Simulation summary

crystal  symmetry  method  result
Sn2SeS  P4/mmm  PET-OMat-S (machine-learned potential)  cell volume (4 atoms) 105.5 Å³
hexagonal Mn3Sn  P63/mmc  MACE-MPA-0 (machine-learned potential)  cell volume (Z = 2) 111.2 Å³
PbSb2O6-type CaSb2O6  P-31m  HSE06 hybrid DFT  cell volume 121.2 Å³; number of formula units Z 1; volume per atom 13.47 Å³
orthorhombic Y4Ni3Au  Pmm2  r2SCAN meta-GGA  cell volume 168.3 Å³; number of formula units Z 1
tetragonal InAlP2  P-4m2  r2SCAN meta-GGA  cell volume 91.63 Å³; number of atoms in the cell 4
tetragonal V5B2Si  I4/mcm  DFT (PBEsol)  cell volume 351.8 Å³; number of formula units Z 4
Pd3Cu2  C2/m  HSE06 hybrid DFT  cell volume 139.0 Å³; number of formula units Z 2; volume per atom 13.90 Å³
triclinic C9H8Cl3NO2  P-1  r2SCAN+rVV10  cell volume 510.6 Å³; number of atoms in the cell 46; volume per atom 11.10 Å³
tetragonal ZnInAl  P4mm  DFT (PBE)  cell volume 62.42 Å³; number of atoms in the cell 3
tetragonal WFe2Pt3  P4/mmm  PET-OMat-S (machine-learned potential)  cell volume (Z = 1) 87.42 Å³
orthorhombic Na2CdGe2S6  Fdd2  r2SCAN+rVV10  cell volume (88 atoms) 2110 Å³
cubic Ba2CePtO6  Fm-3m  HSE06 hybrid DFT  cell volume (40 atoms) 591.2 Å³